DFT results

Q: What does r²SCAN give for Li7VN4 (P42/nmc) (at 600 K)?
A: The median phonon MFP for thermal transport is 2.8 nm, the median vg of heat-carrying phonons is 4.9 km/s and the median phonon scattering time for heat-carrying modes is 0.55 ps.

Task: estimate the r2SCAN+U result for Ra₂FePaO₆ (Fm-3m, #225).
Answer: zz component of the Ra electric-field-gradient tensor in its principal axis system 0.00 ×10²¹ V/m², zz component of the Fe electric-field-gradient tensor in its principal axis system -0.006 ×10²¹ V/m², asymmetry parameter of the electric field gradient at Fe 0.00, zz component of the O electric-field-gradient tensor in its principal axis system 1.99 ×10²¹ V/m², asymmetry parameter of the electric field gradient at O 0.00 and abs(CQ) for O 1.23 MHz

Task: estimate the r2SCAN+D3(BJ)-ATM result for C₄H₁₁NO₂S (Pmn2₁, #31).
Answer: calculated VBM–CBM gap 6.69 eV

Task: estimate the HSE06 result for Na₅CoO₂(CO₃) (P2, #3).
Answer: max abs(m) in Co atomic spheres 1.84 μ_B

Task: estimate the r2SCAN+SOC result for negative charge carriers (e⁻) in tungsten aluminum boride MAB phase (remark: The undoped crystal's own electrons and holes change the coefficient by 10 μV/K or more up to 10²¹ per cm³ at 300 K, up to 10²¹ at 600 K and up to 10²¹ at 900 K, and the second set's often at heavier doping and lower temperature too. Those values hang on the overlap, and on giving electrons and holes the same relaxation time. r2SCAN can close a real gap. HSE06 gives these bands no gap).
Answer: thermoelectric power at room temperature and a carrier density of 1e+18 cm⁻³ -15 μV/K, thermoelectric power at room temperature and a carrier density of 1e+19 cm⁻³ -15 μV/K, thermoelectric power at room temperature and a carrier density of 1e+20 cm⁻³ -16 μV/K and thermoelectric power at room temperature and a carrier density of 1e+21 cm⁻³ -16 μV/K

Q: What does r2SCANh give for ordered AgMg₀.₁₂₅Zn₁.₈₇₅AlO₄ (I-4, #82)?
A: The heat of formation is -1.89 eV per atom.

Q: What does r²SCAN give for CaBiOsO6 (P-31c)?
A: The occupation n_6s per Bi atom is 1.6, the occupied Bi 6s band center relative to the Fermi level is -8.97 eV, the occupation n_6p per Bi atom is 1.2, the occupied Bi 6p band center relative to the Fermi level is -5.09 eV, the occupation n_5d per Os atom is 5.0 and the occupied Os 5d band center relative to the Fermi level is -5.66 eV.

Task: estimate the r²SCAN result for LaScSi (P4/nmm, #129).
Answer: elastic constant C11 114 GPa, elastic constant C12 39.9 GPa, elastic constant C13 38.7 GPa, elastic constant C33 121 GPa, elastic constant C44 37.0 GPa and elastic constant C66 50.1 GPa

Task: estimate the r2SCAN+rVV10 result for W₃RhP₂ (P2₁/m, #11).
Answer: heat of formation -0.21 eV per atom

Task: estimate the r²SCAN result for HfCuGa2 (Cmcm).
Answer: (ρλ)_max (worst transport axis) 17.0 ×10⁻¹⁶ Ω m²

Q: What does r²SCAN give for Ca2YNbO6 (Pc)?
A: The hull distance is 21 meV atom⁻¹, the cohesion energy is 6.56 eV per atom and the calculated density is 4.56 g/cm3.

Task: estimate the r²SCAN result for beta-copper pyrophosphate.
Answer: zz component of the Cu electric-field-gradient tensor in its principal axis system -15.7 ×10²¹ V/m², asymmetry parameter of the electric field gradient at Cu 0.04, abs(CQ) for Cu 83.6 MHz, highest Cu NQR frequency 41.8 MHz, zz component of the P electric-field-gradient tensor in its principal axis system 6.33 ×10²¹ V/m² and asymmetry parameter of the electric field gradient at P 0.30

Task: estimate the SOGGA result for Ru₆CoNi₃ (P4mm, #99).
Answer: density of electronic states g(E) within roughly 0.2 eV on either side of the Fermi level 1.359 states/eV per atom, spin polarization ratio near the Fermi energy -5.31 % and max. atomic spin moment ms 0.800 μ_B

Task: estimate the r2SCAN+rVV10 result for ε-InSe (P-6m2).
Answer: largest phonon frequency in the Brillouin zone 228 cm^-1, average phonon frequency ⟨ω⟩ 131 cm^-1, Debye characteristic temperature from the first moment of the phonon spectrum 252 K, maximum phonon gap width Δω_max 37 cm^-1, vibrational energy at 0 K 24.4 meV atom⁻¹ and specific heat cv at 298 K 0.247 J/(g K)
Measurements on InSe (hexagonal) find a Debye temperature of 190 K.

Q: What does PBEsol give for tantalum pentoxide (Cmmm, #65) (started as Cmmm) (remark: without LO-TO splitting)?
A: The maximum zone-center phonon frequency (no LO-TO splitting) is 849 cm^-1.

Q: What does PBEsol+DMFT give for Co₃Ga (Pm-3m, #221) (+2% biaxial strain in the (001) plane)?
A: The maximum long-time d-shell magnetic moment in the paramagnetic phase is 0.856 μ_B, the largest unscreened (instantaneous) d-shell local moment is 1.598 μ_B and the quasiparticle mass renormalisation is 2.353.